{"compound": "orthorhombic Mn2BeO4", "space_group": "#62", "method": "r²SCAN+U", "volume of the unit cell (28 atoms) [Å³]": 267.7}
{"compound": "trigonal Al2Co3Si", "space_group": "#164", "method": "DFT (r2SCAN)", "volume of the unit cell (Z = 1) [Å³]": 65.82}
{"compound": "trigonal Cu2Bi2Se5", "space_group": "#164", "method": "r²SCAN+rVV10", "volume of the unit cell (Z = 8) [Å³]": 1786}
{"compound": "Ni2ZnSi2", "space_group": "C2/m", "method": "DFT (LDA)", "volume of the unit cell [Å³]": 131.7, "number of formula units Z": 2}
{"compound": "monoclinic SnZrO3", "space_group": "#12", "method": "DFT-PBE", "volume of the unit cell [Å³]": 417.8, "number of formula units Z": 4, "volume per atom [Å³]": 20.89}
{"compound": "monoclinic Sc3La3As2S", "space_group": "#8", "method": "SevenNet-l3i5 (machine-learned potential)", "volume of the unit cell (18 atoms) [Å³]": 454.5, "volume per atom [Å³]": 25.25}
{"compound": "cubic ordered FrBa0.5Sr0.5F3", "space_group": "#225", "method": "DFT (r2SCAN)", "volume of the unit cell [Å³]": 956.5, "number of atoms in the cell": 40}
{"compound": "MnNi2Zn2", "space_group": "R-3m", "method": "DFT (r2SCAN)", "volume of the unit cell (hexagonal axes, 30 atoms) [Å³]": 366.3}
{"compound": "hexagonal SnZnV4C2", "space_group": "#187", "method": "DFT-PBEsol", "volume of the unit cell (Z = 1) [Å³]": 99.09}
{"compound": "rhombohedral CsGeCl3", "space_group": "#160", "method": "SOGGA", "volume of the unit cell (hexagonal axes) [Å³]": 435.6, "number of formula units Z": 3}
{"compound": "hexagonal ZrLu2Ba", "space_group": "#187", "method": "DFT-PBEsol", "volume of the unit cell (4 atoms) [Å³]": 120.8, "volume per atom [Å³]": 30.21}
{"compound": "tetragonal NbTi4C4", "space_group": "#87", "method": "OFR2", "volume of the unit cell [Å³]": 205.0, "number of formula units Z": 2}
{"compound": "defect stannite Ga2ZnS4", "method": "DFT-PBEsol", "volume of the unit cell (14 atoms) [Å³]": 283.7}
{"compound": "MgCo6Ge6", "space_group": "P6/mmm", "method": "PET-OMAD-S (machine-learned potential)", "volume of the unit cell [Å³]": 164.5, "number of formula units Z": 1}
{"compound": "trigonal InGa2Sb2", "space_group": "#164", "method": "DFT (LDA)", "volume of the unit cell [Å³]": 127.8, "number of formula units Z": 1}
{"compound": "orthorhombic ordered Pb3ZnSe1.5Te2.5", "space_group": "#38", "method": "DFT-PBEsol", "volume of the unit cell [Å³]": 943.1, "number of atoms in the cell": 32}
{"compound": "CdPbSeTe", "space_group": "P3m1", "method": "DFT-PBEsol", "volume of the unit cell [Å³]": 145.6, "number of atoms in the cell": 4}
{"compound": "tetragonal Zn4Pd5Li", "space_group": "#123", "method": "DFT (r2SCAN)", "volume of the unit cell [Å³]": 137.3, "number of formula units Z": 1}
{"compound": "tetragonal SnCu2MgSe4", "space_group": "#111", "method": "MS-PBEl", "volume of the unit cell [Å³]": 194.5, "number of atoms in the cell": 8}
{"compound": "cubic ordered Sr0.5Ba0.5RuO3", "space_group": "#225", "method": "AM05", "remark": "doubtful", "volume of the unit cell [Å³]": 494.0, "number of atoms in the cell": 40}
{"compound": "WMo2TiSe8", "space_group": "P3m1", "method": "BEEF-vdW", "volume of the unit cell (12 atoms) [Å³]": 273.0}
{"compound": "tetragonal Al3Nb", "space_group": "#123", "method": "DFT (r2SCAN)", "volume of the unit cell [Å³]": 65.80, "number of atoms in the cell": 4, "volume per atom [Å³]": 16.45}
{"compound": "fcc Cu", "method": "DFT (r2SCAN)", "volume of the unit cell [Å³]": 45.79, "number of atoms in the cell": 4, "volume per atom [Å³]": 11.45}
{"compound": "hexagonal Sr3AsP2", "space_group": "#189", "method": "r²SCAN+rVV10", "volume of the unit cell [Å³]": 348.0, "number of atoms in the cell": 12}
{"compound": "tetragonal Cd2NF", "space_group": "#141", "method": "DFT (LDA)", "volume of the unit cell (16 atoms) [Å³]": 223.8}
{"compound": "ZnMnCrTe3", "space_group": "P1", "method": "r²SCAN+rVV10", "volume of the unit cell (6 atoms) [Å³]": 149.3}
{"compound": "trigonal Mo4Co2Ta3", "space_group": "#164", "method": "EAM (force field)", "volume of the unit cell [Å³]": 139.7, "number of formula units Z": 1}
{"compound": "cubic LaCa3P3", "space_group": "#198", "method": "DFT (r2SCAN)", "volume of the unit cell [Å³]": 691.9, "number of atoms in the cell": 28}
{"compound": "chalcopyrite FeAgSe2", "method": "DFT (r2SCAN)", "volume of the unit cell (16 atoms) [Å³]": 384.2, "volume per atom [Å³]": 24.01}
{"compound": "orthorhombic Mo2NaF6", "space_group": "#67", "method": "r²SCAN+U", "volume of the unit cell (Z = 4) [Å³]": 626.8}
{"compound": "InGa2AlP3Sb", "space_group": "Cm", "method": "GFN1-xTB (tight binding)", "volume of the unit cell [Å³]": 381.5, "number of atoms in the cell": 16}
{"compound": "rhombohedral Sn2Ge3SeTe4", "space_group": "#160", "method": "hybrid DFT (HSE06)", "volume of the unit cell (hexagonal axes) [Å³]": 860.4, "number of formula units Z": 3, "volume per atom [Å³]": 28.68}